- Y3Nb3Ru10B4 (Amm2): DFT-r2SCAN mean Y Bader volume 13.0 Å³, mean Nb Bader volume 13.1 Å³, mean Ru Bader volume 17.2 Å³, mean B Bader volume 8.2 Å³
- Ca2Pd7Si4 (Pmn21): DFT-r2SCAN mean Ca Bader volume 13.2 Å³, mean Pd Bader volume 19.1 Å³, mean Si Bader volume 14.4 Å³
- Ba2In2Sb2P (P-1): r2SCAN+rVV10 mean Ba Bader volume 28.5 Å³, mean In Bader volume 26.2 Å³, mean Sb Bader volume 39.6 Å³, mean P Bader volume 31.2 Å³
- La2CrN4 (Pnma): DFT-r2SCAN mean La Bader volume 18.8 Å³, mean Cr Bader volume 7.3 Å³, mean N Bader volume 14.3 Å³
- NaGdRe4O16·4H2O (P-4n2): DFT-r2SCAN mean Na Bader volume 8.7 Å³, mean Gd Bader volume 14.2 Å³, mean Re Bader volume 11.5 Å³, mean O Bader volume 17.7 Å³, mean H Bader volume 1.9 Å³
- YIrB4 (Cmmm): DFT-r2SCAN mean Y Bader volume 12.4 Å³, mean Ir Bader volume 16.1 Å³, mean B Bader volume 8.3 Å³
- C16H17NO2S (P21): r2SCAN+rVV10 mean C Bader volume 10.7 Å³, mean H Bader volume 6.5 Å³, mean O Bader volume 18.2 Å³, mean N Bader volume 13.7 Å³, mean S Bader volume 5.8 Å³
- Sr4Ti3Nb2O15 (R-3m): DFT-r2SCAN mean Sr Bader volume 15.6 Å³, mean Ti Bader volume 6.7 Å³, mean Nb Bader volume 8.7 Å³, mean O Bader volume 13.4 Å³
- CaMn(CO3)2 (R-3): r2SCAN+U mean Ca Bader volume 11.9 Å³, mean Mn Bader volume 10.0 Å³, mean C Bader volume 3.1 Å³, mean O Bader volume 14.0 Å³
- hexaboron monoxide (B6O) (R-3m): DFT-r2SCAN mean B Bader volume 6.6 Å³, mean O Bader volume 11.5 Å³
- Ba2ScAlSe5 (Cmc21): r2SCAN+rVV10 mean Ba Bader volume 26.5 Å³, mean Sc Bader volume 11.1 Å³, mean Al Bader volume 6.4 Å³, mean Se Bader volume 36.2 Å³
- SrMg2Ga (Cmcm): DFT-r2SCAN mean Sr Bader volume 22.6 Å³, mean Mg Bader volume 16.7 Å³, mean Ga Bader volume 49.8 Å³
- Sr2CaYS4 (P2/m): DFT-r2SCAN mean Sr Bader volume 18.6 Å³, mean Ca Bader volume 13.4 Å³, mean Y Bader volume 15.6 Å³, mean S Bader volume 32.2 Å³
- Ba8As5Te (I-4): r2SCAN+rVV10 mean Ba Bader volume 29.2 Å³, mean As Bader volume 43.8 Å³, mean Te Bader volume 48.3 Å³
- Rb4Au2AsP (Amm2): r2SCAN+rVV10 mean Rb Bader volume 28.5 Å³, mean Au Bader volume 32.0 Å³, mean As Bader volume 36.4 Å³, mean P Bader volume 34.0 Å³
- C16H18ClNO (P-1): r2SCAN+rVV10 mean C Bader volume 9.2 Å³, mean H Bader volume 6.4 Å³, mean O Bader volume 18.3 Å³, mean N Bader volume 14.1 Å³, mean Cl Bader volume 31.0 Å³